DFT results

With r²SCAN+rVV10, we obtain for the neutral Cd vacancy in magnesium cadmium selenide Mg2CdSe3 (Cc) (Cd-rich) a formation energy E_f of 4.3 eV.
With r²SCAN+rVV10, we obtain for ZrO2(111) (Fm-3m) on MgB7(001) (Imma) a work per unit area to separate the interface into two free surfaces of 1.64 J m-2, a shortest interatomic distance across the interface of 1.44 Å and a dipole-induced potential shift at the interface of 0.22 eV.
Calculations on Sc4Fe3Ga16 intermetallic (P4/mmm) with DFT-r2SCAN yield a density of states at the Fermi energy of 0.33 per eV per atom.
Calculations on the cadmium vanadium oxide CdVO3 (Cmcm) (temperature: 300) with r²SCAN+U yield a four-phonon contribution to the total scattering rate of heat-carrying phonons at room temperature (BTE, r2SCAN+U) of 26.5 % and a r2SCAN+U BTE phonon MFP at 50% thermal conductivity accumulation at room temperature of 16.4 nm.
With DFT-r2SCAN, we obtain for LiBePO4 (I-4) an E_hull of 23 meV/atom, a cohesive energy of the solid of 5.55 eV per atom and a theoretical density of 2.67 g/cm³.
Calculations on KMnSbI6 (P312) with r²SCAN+U+rVV10 yield an electric field gradient Vzz at K of -0.36 ×10²¹ V/m², a quadrupole asymmetry parameter for potassium of 0.00, a magnitude of e²qQ/h at the K site of 0.521 MHz, a K NQR frequency ν_NQR (highest line) of 0.261 MHz, an electric field gradient Vzz at Mn of -0.20 ×10²¹ V/m² and a quadrupole asymmetry parameter for manganese of 0.00.
With DFT-r2SCAN, we obtain for the barium calcium zirconium oxide BaCaZr2O6 (Cmmm) a B0 of 157 GPa.
Calculations on the silver sulfide Ag2S (C2/m) (on the lattice of In2S) with BEEF-vdW yield a N(E) within ~0.2 eV of EF of 0.151 states/eV per atom.
Calculations on NiInSn intermetallic (F-43m) with DFT-PBEsol yield a ΔEf of -0.2 eV per atom.
Calculations on amorphous Ge0.37Te0.63 with DFT-HSE06 (remark: a learned potential made the glass) yield a calculated gap without tail states of 1.202 eV.
With r²SCAN+rVV10, we obtain for Tl3Pu2TiTe6 (C2/m) a m(Pu) of 4.99 μ_B and a m(Ti) of 0.92 μ_B.
With PBEsol+DMFT, we obtain for CuSiO3 (Pmma) (remark: not the ground state) a highest long-lived on-site d-electron moment in the paramagnetic (PM) phase of 0.856 μ_B and a largest instantaneous d-shell magnetic moment of 0.937 μ_B.
With r²SCAN+rVV10, we obtain for NaTeBr4 (Cccm) an unscreened free-electron (Drude) plasma energy of 4.29 eV, a minimum Drude plasma frequency over polarization directions of 0.16 eV, a lowest plasmon energy of 3.60 eV, a width of the transparent region above the plasmon frequency of 0.00 eV and a solar energy absorption of an opaque layer of 47 %.
Calculations on Si3CO8 (C2) with DFT-r2SCAN yield a lowest zone-center optical phonon frequency (negative if imaginary) of 56.22 cm⁻¹, an ε∞ (isotropic average) of 2.178 and a static refractive index n(0) averaged over directions of 1.476.
Calculations on La2ScPt7P3 (I-4m2) with DFT-r2SCAN yield a calculated band gap including spin-orbit coupling of 0.00 eV.
With r²SCAN+rVV10, we obtain for Ti9Se2(100) (Pbam) on RbLuS2(0001) (R-3m) a shortest interatomic distance across the interface of 3.33 Å and a dipole-induced potential shift at the interface of 2.34 eV.